DFT results

Q: What does r2SCAN give for triclinic palladium copper carbide (PdCuC) in P1?
A: The magnetic moment per formula unit is 0.00 μB.

Q: What does PBE give for trigonal B4N3Ti5 in P-3m1?
A: The net magnetic moment is 0.00 μB per formula unit.

Task: estimate the r2SCAN+U result for O3-type FeNaO2.
Answer: net moment 0.00 μB per formula unit

Q: What does r2SCAN+rVV10 give for monoclinic platinum iodide (PtI3) in C2/c?
A: The magnetic moment per formula unit is 0.00 μB.

Q: What does r2SCAN+U give for monoclinic copper palladium oxide (CuPd2O5) in C2/c?
A: The total magnetic moment is 1.00 μB per formula unit.

Task: estimate the r2SCAN result for monoclinic yttrium cobalt selenide (Y6CoSe5) in C2/m.
Answer: magnetic moment per formula unit 1.00 μB

Q: What does r2SCAN give for MoFe2Co2Be18 in Fd-3m?
A: The net moment per formula unit is 0.00 μB.

Q: What does r2SCAN+rVV10 give for monoclinic GeTe5Y5 in C2/m?
A: The magnetic moment is 0.00 μB per formula unit.

Task: estimate the r2SCANh result for monoclinic lutetium scandium tantalum oxide (Lu7ScTa8O32) in C2.
Answer: magnetic moment 0.00 μB per formula unit

Q: What does LDA give for monoclinic MnPtSSe3 in Pm (remark: another spin order may be lower)?
A: The magnetic moment is 2.82 μB per formula unit.

Task: estimate the r2SCAN result for orthorhombic sodium niobium oxide (NaNb3O6) in Immm.
Answer: magnetic moment 0.00 μB/formula unit

Task: estimate the r2SCAN result for ZnInF6 in R-3.
Answer: magnetic moment per formula unit 1.00 μB

Task: estimate the r2SCAN result for CoSnCl6 in R-3 (remark: another spin order may be lower).
Answer: total spin moment 3.00 μB per formula unit

Task: estimate the r2SCAN result for orthorhombic BaY4Au4 intermetallic in Immm.
Answer: net moment per formula unit 0.00 μB

Q: What does r2SCAN+U give for Cu5Cr2O10 in P-1?
A: The total spin moment is 3.00 μB/formula unit.

Task: estimate the r2SCAN result for Ho2Tm2Co3 in R-3m (remark: 4f moments left out).
Answer: net magnetic moment per formula unit 0.00 μB